Computed values

We ran r²SCAN+rVV10 on a BiOI/HfNI heterobilayer (remark: unreliable, as it has next to no gap) and found that its interfacial binding energy (Eb) is 13.04 meV/Å^2 and its interlayer distance is 3.842 Å.

We ran r²SCAN+rVV10 on a WSeTe/MoTeS heterobilayer (remark: unreliable, as it has next to no gap) and found that its interfacial binding energy (Eb) is 18.5 meV/Å^2, its interlayer distance is 3.59 Å and its interface dipole potential step is -0.357 eV.

When MoSTe on InSe is calculated with r²SCAN+rVV10, the interfacial binding energy (Eb) is 14.3 meV/Å^2, the interlayer distance is 3.74 Å and the interface dipole potential step is -0.0886 eV.

We ran r²SCAN+rVV10 on a GaS/SnSe heterobilayer and found that its interfacial binding energy (Eb) is 16.6 meV/Å^2, its interlayer distance is 3.37 Å and its interface dipole potential step is -0.0494 eV.

When a MoS2/CdPSe3 heterobilayer is calculated with r²SCAN+rVV10, the interfacial binding energy (Eb) is 15.1 meV/Å^2, the interlayer distance is 3.48 Å and the interface dipole potential step is 0.0835 eV.

We ran r²SCAN+rVV10 on a WSSe/MoSSe heterobilayer and found that its interfacial binding energy (Eb) is 17.8 meV/Å^2, its interlayer distance is 3.58 Å and its interface dipole potential step is -0.0220 eV.

We ran r²SCAN+rVV10 on a Mo0.25W0.75Se2/PtTe2 heterobilayer and found that its interfacial binding energy (Eb) is 15.8 meV/Å^2, its interlayer distance is 3.65 Å and its interface dipole potential step is -0.0285 eV.

When a PtSSe/HfS2 heterobilayer is calculated with r²SCAN+rVV10, the interfacial binding energy (Eb) is 14.4 meV/Å^2, the interlayer distance is 3.39 Å and the interface dipole potential step is -0.0628 eV.

We ran r²SCAN+rVV10 on SnS2 on WSe2 and found that its interfacial binding energy (Eb) is 14.89 meV/Å^2, its interlayer distance is 3.446 Å and its interface dipole potential step is 0.056 eV.

We ran r²SCAN+rVV10 on a MgAl2Se4/WSi2N4 heterobilayer and found that its interfacial binding energy (Eb) is 15.67 meV/Å^2, its interlayer distance is 3.357 Å and its interface dipole potential step is 0.07 eV.

We ran r²SCAN+rVV10 on a Mo0.5W0.5S2/PbFI heterobilayer and found that its interfacial binding energy (Eb) is 13.0 meV/Å^2, its interlayer distance is 3.60 Å and its interface dipole potential step is 0.101 eV.

We ran r²SCAN+rVV10 on MoSSe on WS2 and found that its interfacial binding energy (Eb) is 17.79 meV/Å^2, its interlayer distance is 3.516 Å and its interface dipole potential step is -0.029 eV.

When a TiNBr/ZnPS3 heterobilayer is calculated with r²SCAN+rVV10, the interfacial binding energy (Eb) is 12.01 meV/Å^2, the interlayer distance is 3.525 Å and the interface dipole potential step is -0.013 eV.

We ran r²SCAN+rVV10 on a BiOI/MoSi2N4 heterobilayer and found that its interfacial binding energy (Eb) is 15.38 meV/Å^2, its interlayer distance is 3.52 Å and its interface dipole potential step is 0.048 eV.

We ran r²SCAN+rVV10 on a BiTeBr/GeH heterobilayer (remark: unreliable, as it has next to no gap) and found that its interfacial binding energy (Eb) is 7.12 meV/Å^2, its interlayer distance is 2.64 Å and its interface dipole potential step is -0.0154 eV.

We ran r²SCAN+rVV10 on an YOI/SiH heterobilayer and found that its interfacial binding energy (Eb) is 7.56 meV/Å^2, its interlayer distance is 2.93 Å and its interface dipole potential step is -0.0304 eV.

We ran r²SCAN+rVV10 on a TeO2/BiITe heterobilayer and found that its interfacial binding energy (Eb) is 12.88 meV/Å^2 and its interlayer distance is 3.259 Å.

When a PtSeS/WSeTe heterobilayer is calculated with r²SCAN+rVV10 (remark: unreliable, as it has next to no gap), the interfacial binding energy (Eb) is 16.6 meV/Å^2, the interlayer distance is 3.58 Å and the interface dipole potential step is 0.297 eV.